Simulation summary

When cesium orthophosphate in Pnma, orthorhombic is calculated with HSE06, on the structure from r²SCAN, of the electrons alone, at long wavelengths, the refractive index in HSE06 is 1.617 and the birefringence in HSE06 is 0.009.